r²SCAN gives CdMg5Te3Se3 (Pmm2) (remark: doubtful: the gap is so narrow that the bands may be inverted) an effective mass of electrons of 0.25 m_0.

r²SCAN predicts that VInSe3 (P2_1/m) has a V quadrupolar coupling magnitude of 5.45 MHz and a max. NQR freq. (V) of 1.17 MHz.